Calculated properties

At the r2SCAN shifted to the HSE06 gap level, ZnGe(SO4)3 (R3c) shows a static index of refraction (electronic only) of 1.63, a high-frequency dielectric constant of 2.66, a real part of the complex refractive index at 589 nm of 1.64, a zero-frequency electronic birefringence Δn(0) of 0.001, a birefringence Δn at 589 nm of 0.000 and an Abbe number (νd) of 67.
At the TASK level, Ge2ZnO2Cl2 (#12) shows an effective mass of electrons of 0.64 mₑ.
At the LDA level, Be2CuAlTe4 (I-42m) (at 4.5 GPa) shows a theoretical direct gap Eg,dir of 1.449 eV.
According to HSE06+BSE, ordered Mg0.5Cd0.5O (#166) has a refractive index at 589 nm including excitonic effects of 2.200.
At the r2SCAN level, intermetallic ZrFe6Al6 (#71) (remark: metallic, and in good metals electrons carry most of the heat) shows a bulk modulus divided by modulus of rigidity of 1.30, a longitudinal sound velocity of 6.83 km s⁻¹, a sound velocity vT (shear mode) of 4.20 km s⁻¹, a Debye velocity of 4.64 km s⁻¹, a T_Debye of 577 K and a minimal lattice thermal conductivity (k_min) of 1.5 W/mK.
At the r2SCAN+SOC level, the yttrium cobalt silicide YCo4Si2 (#136) shows a spin magnetization of 0.70 T.
According to r2SCAN, the calcium zinc aluminum germanide Ca2Zn3AlGe4 (#115) has a free-carrier plasma energy without interband screening of 5.10 eV, a minimum unscreened plasma energy over polarizations of 0.96 eV, an energy of the lowest plasmon mode of 14.12 eV, a total solar absorptance of an opaque surface of 42 %, a visible light transmission (VLT) through a 10 nm film of 19 % and a width of the hyperbolic region of 0.96 eV.
According to PET-MAD-S 1.6 (machine-learned potential), WMo2 (P-1) (-3% biaxial strain in the (010) plane) has a volume of 15.3 Å^3/atom.
According to PBEsol+DMFT, Pt4CoZn3 (Fmmm) has a largest persistent d-electron local moment in the paramagnet of 1.884 Bohr magnetons and a max. instantaneous d moment of 1.992 Bohr magnetons.
According to r2SCAN, ordered Mg0.75Zn0.25Te(103) surface (#121) has a γ_surf of 0.46 J m⁻².
At the r2SCAN level, Fe56Nb16Si16P12 metallic glass (at.%) (remark: a learned potential made the glass) shows a mass density (ρ) of 7.02 g/cm^3.
At the r2SCAN+D3(BJ) level, the tin cadmium sulfide Sn2CdS3 (#65) (Amm2 order) shows a density of electronic states g(E) within roughly 0.4 eV on either side of the Fermi level of 0.117 states/eV per atom and an energy difference ΔE with respect to the I4/mmm ordered configuration of 13.83 meV/atom.